First-principles data

Within r2SCAN, PbCuF6 (P-3) (remark: another spin order may be lower) is found to have a net moment of 1.16 μB/formula unit.
InBiSe3 (R3m) was studied in r2SCAN, where its net moment equals 0.00 μB/formula unit.